DFT results

Y2O2(CN2) in P-3m1; DFT-r2SCAN; frequency of the highest phonon mode 2229 1/cm; highest LO phonon frequency at Γ 2229 1/cm; DOS-weighted average phonon frequency ωav 462 1/cm; Debye temperature from the first moment of the phonon density of states 887 K; largest phonon band gap 717 1/cm; ZPE 86.0 meV/atom
orthorhombic Be2BaSi2O7 in Pnma; DFT-r2SCAN; frequency of the highest phonon mode 1124 1/cm; highest LO phonon frequency at Γ 1124 1/cm; DOS-weighted average phonon frequency ωav 525 1/cm; Debye temperature from the first moment of the phonon density of states 1008 K; largest phonon band gap 25 1/cm; ZPE 97.7 meV/atom
monoclinic Th2FeS5 in C2/c; DFT-r2SCAN; frequency of the highest phonon mode 348 1/cm; highest LO phonon frequency at Γ 344 1/cm; DOS-weighted average phonon frequency ωav 184 1/cm; Debye temperature from the first moment of the phonon density of states 353 K; largest phonon band gap 0 1/cm; ZPE 34.2 meV/atom
rhombohedral NiCaF6 in R-3; r²SCAN+U; frequency of the highest phonon mode 707 1/cm; highest LO phonon frequency at Γ 707 1/cm; DOS-weighted average phonon frequency ωav 320 1/cm; Debye temperature from the first moment of the phonon density of states 614 K; largest phonon band gap 158 1/cm; ZPE 59.5 meV/atom
laurionite (lead chloride hydroxide); DFT-r2SCAN; frequency of the highest phonon mode 3752 1/cm; highest LO phonon frequency at Γ 3752 1/cm; DOS-weighted average phonon frequency ωav 533 1/cm; Debye temperature from the first moment of the phonon density of states 1022 K; largest phonon band gap 3047 1/cm; ZPE 99.1 meV/atom
ZrCoGa in P-62m; DFT-r2SCAN; frequency of the highest phonon mode 257 1/cm; DOS-weighted average phonon frequency ωav 174 1/cm; Debye temperature from the first moment of the phonon density of states 333 K; largest phonon band gap 0 1/cm; ZPE 32.3 meV/atom; specific heat cv at 298 K 0.320 kJ/(kg K)
cubic GeSe2O6 in Pa-3; DFT-r2SCAN; frequency of the highest phonon mode 873 1/cm; DOS-weighted average phonon frequency ωav 402 1/cm; Debye temperature from the first moment of the phonon density of states 771 K; largest phonon band gap 95 1/cm; ZPE 74.7 meV/atom; specific heat cv at 298 K 0.495 kJ/(kg K)
monoclinic CdBiSe2I in C2/m; r²SCAN+rVV10; frequency of the highest phonon mode 198 1/cm; highest LO phonon frequency at Γ 198 1/cm; DOS-weighted average phonon frequency ωav 100 1/cm; Debye temperature from the first moment of the phonon density of states 192 K; largest phonon band gap 0 1/cm; ZPE 18.6 meV/atom
ordered inverse spinel magnesium orthostannate in P4_122; DFT-r2SCAN; frequency of the highest phonon mode 718 1/cm; highest LO phonon frequency at Γ 718 1/cm; DOS-weighted average phonon frequency ωav 390 1/cm; Debye temperature from the first moment of the phonon density of states 748 K; largest phonon band gap 0 1/cm; ZPE 72.5 meV/atom
monoclinic Sc2Ag3YSe6 in C2/m; DFT-r2SCAN; frequency of the highest phonon mode 266 1/cm; highest LO phonon frequency at Γ 266 1/cm; DOS-weighted average phonon frequency ωav 116 1/cm; Debye temperature from the first moment of the phonon density of states 223 K; largest phonon band gap 0 1/cm; ZPE 21.6 meV/atom
K2SrNi(NO2)6 in Fm-3; r²SCAN+U; frequency of the highest phonon mode 1410 1/cm; DOS-weighted average phonon frequency ωav 465 1/cm; Debye temperature from the first moment of the phonon density of states 892 K; largest phonon band gap 488 1/cm; ZPE 86.5 meV/atom; specific heat cv at 298 K 0.771 kJ/(kg K)
tetragonal AlGaCuO4 in P4_122; DFT-r2SCAN; frequency of the highest phonon mode 785 1/cm; highest LO phonon frequency at Γ 776 1/cm; DOS-weighted average phonon frequency ωav 403 1/cm; Debye temperature from the first moment of the phonon density of states 774 K; largest phonon band gap 0 1/cm; ZPE 75.0 meV/atom
KV(SO4)2 in C2/m; r²SCAN+U; frequency of the highest phonon mode 1294 1/cm; DOS-weighted average phonon frequency ωav 489 1/cm; Debye temperature from the first moment of the phonon density of states 939 K; largest phonon band gap 208 1/cm; ZPE 91.0 meV/atom; specific heat cv at 298 K 0.693 kJ/(kg K)
orthorhombic RhV in Cmmm; DFT-r2SCAN; frequency of the highest phonon mode 335 1/cm; DOS-weighted average phonon frequency ωav 194 1/cm; Debye temperature from the first moment of the phonon density of states 372 K; largest phonon band gap 0 1/cm; ZPE 36.1 meV/atom; specific heat cv at 298 K 0.300 kJ/(kg K)
Al2Te2Se in Imm2; r²SCAN+rVV10; frequency of the highest phonon mode 418 1/cm; highest LO phonon frequency at Γ 413 1/cm; DOS-weighted average phonon frequency ωav 184 1/cm; Debye temperature from the first moment of the phonon density of states 353 K; largest phonon band gap 80 1/cm; ZPE 34.2 meV/atom